First-principles data

[PBEsol+DMFT] monoclinic ordered Ta0.75Nb0.25CoP (Pm, monoclinic): largest lasting moment of a d shell in the paramagnet = 0.162 μB, largest instantaneous moment of a d shell = 1.714 μB, mass enhancement of the quasiparticles = 1.219
[r²SCAN] monoclinic ordered Mg0.25Hg0.25Zn0.125Cd0.375S (Pm, monoclinic): formation energy = -0.87 eV/atom
[GGA-PBEsol] W2TiSi2C5 (R3m): lowest optical phonon at the zone centre (negative if imaginary) = 45.83 cm⁻¹
[r2SCAN+rVV10] monoclinic CsCu2BrCl2 (P2_1/m, monoclinic): bulk over shear modulus = 2.34, longitudinal sound speed = 2.71 km/s, transverse sound speed = 1.41 km/s, mean sound speed = 1.58 km/s, Debye temperature = 160 K, minimum lattice thermal conductivity = 0.36 W/(m K)
[r²SCAN] rhombohedral Ni2RuIrAl4 (R-3m, rhombohedral): states at the Fermi level per eV per atom of its element (Ni 3d) = 0.69, states at the Fermi level per eV per atom of its element (Ru 4d) = 0.72, states at the Fermi level per eV per atom of its element (Ir 5d) = 0.56, states at the Fermi level per eV per atom of its element (Al 3p) = 0.20
[HSE06] 3C-aluminium nitride, substitutional beryllium impurity at the aluminum site (Be(Al)) (remark: further charges may be stable): transition level above valence band (0/-1) = 1.24 eV, transition level below conduction band (0/-1) = 3.32 eV
[HSE06] orthorhombic Cu2P3O9 (Cmcm, orthorhombic): computed band gap = 0.10 eV
[r²SCAN] monoclinic Sc6PtZn3 (P2_1/m, monoclinic): nearest neighbours (Sc–Pt) = 2.71 Å, nearest neighbours (Sc–Zn) = 2.76 Å, nearest neighbours (Sc–Sc) = 2.97 Å
[r²SCAN] tsumgallite (gallium oxide hydroxide): bulk over shear modulus = 1.70, longitudinal sound speed = 6.94 km/s, transverse sound speed = 3.99 km/s, mean sound speed = 4.43 km/s, Debye temperature = 654 K, minimum lattice thermal conductivity = 2.0 W/(m K)
[HSE06] Ba2MnZn2As2O2 (I4/mmm), spins alternating (001) planes: largest spin moment on one atom = 4.468 μB
[r2SCAN+U] U3O8 (Cmmm): shear modulus = 64.7 GPa, Young's modulus = 174 GPa, Poisson ratio = 0.34, density = 8.28 g/cm³, hydrostatic bulk modulus = 178 GPa, universal anisotropy index = 4.7; vs experiment: U3O8 (Amm2): Young's modulus = 172.2 GPa (293 K); U3O8 (pitchblende): density = 8300 kg/m³ (298 K)
[r²SCAN] hexagonal Ho5Ru19P12 (P-62m, hexagonal): shear modulus = 94.4 GPa, Young's modulus = 249 GPa, Poisson ratio = 0.32, density = 9.79 g/cm³, hydrostatic bulk modulus = 225 GPa, universal anisotropy index = 0.29
[HSE06 + spin-orbit coupling] orthorhombic tin(II) sulfide (Cmcm, orthorhombic): undoped conductivity over relaxation time (900 K) = 0.0034 ×10¹⁸ per Ω m s
[r²SCAN] rhombohedral YAu2Zn (R-3m, rhombohedral): electrons per atom (filled shells, Y 4d) = 2.3, band centre from the Fermi level (filled shells, Y 4d) = -2.88 eV, electrons per atom (filled shells, Au 5d) = 9.7, band centre from the Fermi level (filled shells, Au 5d) = -5.03 eV, electrons per atom (filled shells, Zn 3d) = 10, band centre from the Fermi level (filled shells, Zn 3d) = -7.58 eV
[r²SCAN] monoclinic Cs3CeF7 (Cm, monoclinic): volume = 24.3 Å³/atom
[r2SCAN shifted to the HSE06 gap] SbAsO4 (P21/c): onset of direct absorption at 1 per μm = 4.50 eV, computed onset above band gap = 0.27 eV, onset of direct absorption at 10 per μm = 4.72 eV, direct absorption at 589 nm = 0.00 per μm, efficiency of an ideal solar cell 0.5 μm thick by direct absorption = 0.0 %
[r²SCAN] trigonal Ba2SrS3(10-10) surface (P-3m1, trigonal), thickness t = 3.8 Å: surface electron affinity = 1.67 eV
[r²SCAN] monoclinic Y5Co (C2/m, monoclinic): formation energy = 0.01 eV/atom
[r²SCAN] hexagonal Ti5Ge3N (P6_3/mcm, hexagonal): field gradient Vzz (Ge) = -10.5 ×10²¹ V/m², field gradient's asymmetry (Ge) = 0.95, quadrupole coupling size (Ge) = 49.6 MHz, highest NQR line (Ge) = 7.63 MHz, field gradient Vzz (N) = -1.31 ×10²¹ V/m², field gradient's asymmetry (N) = 0.00
[r²SCAN] orthorhombic Pt2NiGe (Fmmm, orthorhombic): reflectance (450 nm) = 58 %, reflectance (550 nm) = 60 %, reflectance (633 nm) = 60 %, reflectance (650 nm) = 61 %
[HSE06] AuSc3N2 (P63/mmc): computed band gap = 0.00 eV
[r²SCAN] tetragonal Ta4CoB (P4/mcc, tetragonal): colour CIELAB (L*) = 80, colour CIELAB (a*) = 2, colour CIELAB (b*) = 2, colour CIELAB (C*) = 3
[r2SCAN with HSE06 band edges] orthorhombic Sr2PO3N (Pnma, orthorhombic), substitutional erbium impurity at the strontium site (Er(Sr)), 4c (0.01, 0.25, 0.2) (remark: further charges may be stable): emission width at 300 K (hole capture at charge 0) = 0.68 eV
[r²SCAN] tetragonal Sr2Rh3IrSn4 (P-4m2, tetragonal): nearest neighbours (Ir–Sn) = 2.64 Å, nearest neighbours (Rh–Sn) = 2.64 Å, nearest neighbours (Sr–Sn) = 3.44 Å